First-principles data

| compound | space group | system | theory | remark | ΔE_sub [eV] |
|---|---|---|---|---|---|
| Sc6CoAg2 | Amm2 | Zr substituting for Sc (site 2 of 4), 1 in 18 | MACE-MPA-0 (machine-learned potential) | doubtful | 0.08 |
| Ag3S8Ti3 | R-3m | Sn-on-Ti substitution, 1 in 6 | GGA-PBEsol | - | 2.81 |